r²SCAN predicts that nickel dissolved at low concentration in inverse perovskite Ti3AlN (remark: it replaces Al; with a chemical potential of -0.78 eV for the replaced atom) has a solution energy E_sol (elemental solute reference) of -0.58 eV.